| formula | space group | method | result |
|---|---|---|---|
| MoCr2MnAl2 | P4mm | r²SCAN | V_zz at the Mo nucleus 1.50 ×10²¹ V/m²; quadrupole asymmetry parameter for molybdenum 0.00; magnitude of C_Q(Mo) 0.799 MHz; highest NQR transition frequency for Mo 0.240 MHz; V_zz at the Mn nucleus -0.76 ×10²¹ V/m²; quadrupole asymmetry parameter for manganese 0.00 |
| SnNiMn | F-43m | r²SCAN | abs(m_spin) on Mn (SOC) 3.82 Bohr magnetons; net μ_spin (SOC) 3.72 μB per formula unit |
| Cd2Ca2Sr2As2SbP | Cm | vdW-DF-cx | atomic volume 26.7 Å³/atom |
| Ba2Mg3Zn2 | C2/m | r²SCAN | cohesion energy 1.86 eV per atom; crystallographic density D_x 3.82 g/cm3 |